Calculated properties

Al4AuScGe2(0001) surface in R-3m, rhombohedral, top layer Al, then Au; r2SCAN; work function Φ: 4.18 eV
La2Co3NiP4 in P-4m2, (001) surface, ending in Co over 2 P; r2SCAN; work function Φ: 4.09 eV
AlMgY(10-10) surface in P-62m, hexagonal, top layer Mg, then Al; r2SCAN; work function Φ: 3.87 eV
FeTaGe(10-10) surface in P-62m, hexagonal, 16.1 Å thick layer; PBEsol; work function Φ: 4.25 eV